DFT results

Ba2Fe2O5 (dibarium ferrite) [Ama2]
functional: r2SCAN
cell volume: 535.3 Å³
number of formula units Z: 4

LaIrAl2 [Cmcm]
functional: r2SCAN
volume of the unit cell (16 atoms): 335.0 Å³

NbZrC2 [R-3m]
functional: PBE
volume of the conventional unit cell (hexagonal axes): 146.0 Å³
number of atoms in the cell: 12

NbWS2Se2 [P-6m2]
functional: GFN1-xTB (tight binding)
conventional cell volume (6 atoms): 104.2 Å³